Q: What does r2SCAN+rVV10 give for trigonal NaBaLaCl6 (P3, no. 143)?
A: The frequency of the lowest-lying optical mode is 69 cm⁻¹ and the maximum vibrational wavenumber is 244 cm⁻¹.

Q: What does r2SCAN+rVV10 give for trigonal GeCl2 (P-3, no. 147)?
A: The frequency of the lowest-lying optical mode is 17 cm⁻¹ and the highest Γ-point phonon frequency including LO–TO splitting is 300 cm⁻¹.